DFT results

compound & symmetry & theory & result \\
\hline
Ca4SnAs4 & P21 & r²SCAN+rVV10 & volume 26 A^3/atom \\
Ca8Zn2In & Imm2 & r2SCAN & on-site magnetic moment m_Zn 0.14 Bohr magnetons; on-site magnetic moment m_In 0.04 Bohr magnetons \\
TiPtZn & P6$_3$/mmc, no. 194 & r2SCAN & elastic tensor component C$_{11}$ 302 GPa; elastic tensor component C$_{12}$ 167 GPa; elastic tensor component C$_{13}$ 89.2 GPa; elastic tensor component C$_{33}$ 263 GPa; elastic tensor component C$_{44}$ 35.3 GPa \\
Ti$_2$CoRhSb$_2$ & Pm, no. 6 & r2SCAN & energy above hull (E$_{hull}$) 13 meV atom⁻¹; cohesive energy of the solid 4.89 eV per atom; crystallographic density D$_x$ 7.76 g/cm³; formation energy with SOC -0.783 eV per atom \\